DFT results

Task: estimate the r²SCAN+U result for Zn2WO4 (C2/c).
Answer: volume per atom 13.4 Å3/atom

Q: What does DFT-r2SCAN give for MgZnGeSiAs4 (I-4) (+1.2% [110] uniaxial strain)?
A: The volume per atom is 23.1 Å3/atom.

Task: estimate the PET-OMAD-S (machine-learned potential) result for Ag4SbBi (F-43m).
Answer: volume per atom 20.4 Å3/atom

Task: estimate the r²SCAN+U result for CuCoInO4 (Cm).
Answer: volume per atom 11.5 Å3/atom

Q: What does DFT-r2SCAN give for Ca3Cu2Ge2 (Pbcm)?
A: The volume per atom is 21.3 Å3/atom.

Task: estimate the DFT-HSE06 result for HfAuPtZn (F-43m).
Answer: volume per atom 17.0 Å3/atom

Task: estimate the r²SCAN+rVV10 result for Pt3GaO8 (R-3m).
Answer: volume per atom 11.6 Å3/atom

Q: What does r²SCAN+rVV10 give for Pb(BF4)Cl (Pmn21)?
A: The volume per atom is 14.4 Å3/atom.